Calculated properties

Within r2SCAN, Mg2MoN3 (Cmcm) is found to have a unit cell volume of 281.0 Å³, a number of formula units Z of 4 and a volume per atom of 11.71 Å³.
Cs2OsO4 (P-62m) was studied in r2SCAN, where its unit-cell volume (Z = 1) equals 141.1 Å³.
MoCrB4 (R-3m) was studied in r2SCAN, where its unit cell volume (hexagonal axes) equals 311.4 Å³ and its number of atoms in the cell equals 36.
half-Heusler PtSnZr was studied in r2SCAN, where its cell volume V (12 atoms) equals 259.4 Å³ and its volume per atom equals 21.62 Å³.